First-principles data

r2SCAN+rVV10 predicts that Te(10-11) [No. 148] (Te termination above Te, Te, Te and Te) has a theoretical energy gap at the surface of 0.59 eV.

r2SCAN+rVV10 gives MgCdTe2(010) [No. 38] (a half-occupied layer of CdTe termination above MgTe) a theoretical energy gap at the surface of 1.75 eV.